[r²SCAN] SrWO2N [Pmma]: difference in %R between polarizations (λ = 633 nm) = 42 points, mean imaginary relative permittivity ε″ due to interband transitions in the 800–2500 nm range = 1.2, mean absorption cross section per unit volume of a small sphere in water at wavelengths from 700 to 1350 nm = 16.7 μm² per μm³, mean absorption cross section per unit volume of a small sphere in water at wavelengths from 400 to 700 nm = 24.8 μm² per μm³
[r²SCAN] Sc3GeTe2 [Fddd]: difference in %R between polarizations (λ = 633 nm) = 1 points, mean imaginary relative permittivity ε″ due to interband transitions in the 800–2500 nm range = 5.2, mean absorption cross section per unit volume of a small sphere in water at wavelengths from 700 to 1350 nm = 4.8 μm² per μm³, mean absorption cross section per unit volume of a small sphere in water at wavelengths from 400 to 700 nm = 13.7 μm² per μm³